Simulation summary

formula & theory & ΔEv (film relative to the substrate) [eV] & ΔEc (film relative to the substrate) [eV] \\
\hline
trigonal Si₃N₄(10-10)/cubic Cu₃TaS₄(110) heterojunction & r2SCAN+rVV10 with HSE06 band edges & -0.788 & 2.51 \\
Pn-3m Cu2O(110) on Pm-3m CsBr(110), fit 2 & r2SCAN+rVV10 with HSE06 band edges & 2.03 & -1.58 \\
orthorhombic GeSe(100)/monoclinic La₂Si₂O₇(001) heterojunction & r2SCAN+rVV10 with HSE06 band edges & 3.05 & -2.56 \\
orthorhombic BeSiN₂(120)/TiO₂(100) [P4₂/mnm] heterojunction, coincidence cell 2 & r2SCAN+rVV10 with HSE06 band edges & 1.05 & 4.18 \\